Hf3Al (No. 223) by PET-MAD-S 1.6 (machine-learned potential) → unit cell volume 164.5 Å³, number of formula units Z 2
Pb2ZrTiO6 (Amm2) by SevenNet-l3i5 (machine-learned potential) → conventional cell volume 289.8 Å³, number of atoms in the cell 20
Pd3NiGe2Si2 (No. 6) by PBEsol → cell volume V (Z = 1) 116.3 Å³
NaBaI3 (Pnma) by r²SCAN → conventional cell volume 813.4 Å³, number of atoms in the cell 20
strontium dioxide (SrO2) (No. 139) by r²SCAN+rVV10 → unit cell volume 82.26 Å³, number of atoms in the cell 6, volume per atom 13.71 Å³
common salt (NaCl) (No. 194) by r²SCAN → conventional cell volume 107.6 Å³, number of atoms in the cell 4
AlB5As6 (Amm2) by GFN1-xTB (tight binding) (remark: doubtful: it relaxed to a cell whose proportions differ from the given one's by over 8%) → volume of the unit cell (Z = 2) 417.3 Å³
carborundum (SiC) (No. 156) by MACE-MPA-0 (machine-learned potential) → cell volume V (Z = 5) 105.7 Å³
LaPtP (No. 194) by HSE06 → cell volume V (Z = 2) 125.8 Å³
Ti2V2C3 (R-3m) by r²SCAN → unit cell volume (hexagonal axes, 21 atoms) 219.7 Å³, volume per atom 10.46 Å³
AlB3N2As2 (No. 44) by PET-OMat-S (machine-learned potential) (remark: doubtful: it relaxed to a cell whose proportions differ from the given one's by over 8%) → unit cell volume (16 atoms) 273.0 Å³
zinc-blende Si0.5Ge0.5 by GFN1-xTB (tight binding) → cell volume V (8 atoms) 185.2 Å³, volume per atom 23.14 Å³
Hf3Si3N8 (No. 146) by PBEsol → unit cell volume (hexagonal axes) 481.6 Å³, number of formula units Z 3
Ti4Pt4In2BiSb (No. 82) by PBEsol → unit cell volume 475.1 Å³, number of atoms in the cell 24
TlAl3P2Se2 (I-4m2) by rev-vdW-DF2 → volume of the conventional unit cell 375.4 Å³, number of formula units Z 2
Sr3SiO (No. 74) by r²SCAN → cell volume 511.8 Å³, number of formula units Z 4
Be3Zn2O5 (R3m) by MACE-MPA-0+D3(BJ) (machine-learned potential) → unit cell volume (hexagonal axes) 264.9 Å³, number of formula units Z 3, volume per atom 8.830 Å³
ReMn6Ir6 (No. 139) by r²SCAN → unit cell volume 360.6 Å³, number of formula units Z 2
Ta2CuB2 (No. 59) by r²SCAN → conventional cell volume 913.6 Å³, number of atoms in the cell 80
NbMo2 (No. 139) by LDA → cell volume V (Z = 2) 94.91 Å³, volume per atom 15.82 Å³
CaPt2Al (R-3m) by PBE → volume of the unit cell (hexagonal axes, Z = 9) 662.4 Å³
Cr2VO5 (No. 15) by r²SCAN → cell volume V 317.4 Å³, number of atoms in the cell 32, volume per atom 9.920 Å³
Sr8MgIn2 (Immm) by r²SCAN → unit cell volume 922.7 Å³, number of atoms in the cell 22
Nb7W (No. 139) by PET-MAD-S 1.6 (machine-learned potential) → cell volume V 286.4 Å³, number of formula units Z 2
ZrNi2P2 (No. 139) by HSEsol → volume of the conventional unit cell (Z = 2) 124.7 Å³
Ti2Co3Ir (No. 166) by PBEsol → unit cell volume (hexagonal axes, 18 atoms) 227.5 Å³, volume per atom 12.64 Å³
BaZnPbGa2 (No. 44) by LDA → unit cell volume (Z = 2) 235.9 Å³, volume per atom 23.59 Å³
CaZr(BO3)2 (R-3) by PBE → unit cell volume (hexagonal axes) 349.5 Å³, number of atoms in the cell 30
Pr2Mo2O7 (I41/a) by r²SCAN+U → conventional cell volume (Z = 4) 591.8 Å³
LiTl4Br3I2 (No. 12) by rev-vdW-DF2 → unit cell volume 732.6 Å³, number of atoms in the cell 20, volume per atom 36.63 Å³
HgGeSe (No. 11) by r²SCAN (remark: doubtful: it relaxed to a cell whose proportions differ from the given one's by over 8%) → unit cell volume (6 atoms) 157.2 Å³
CdPTe3 (No. 12) by PBE+D3(BJ) → cell volume V (Z = 4) 598.7 Å³, volume per atom 29.93 Å³